Computed values

RhCoCu2Al6 (P3m1), neutral Co-on-Al antisite (next to 6 Al, 4 Cu and 1 Rh), 30-atom cell by HISS -> spin polarization near EF -18.10 %, net spin magnetic moment per cell 4.949 μ_B, largest on-site spin moment 1.994 μ_B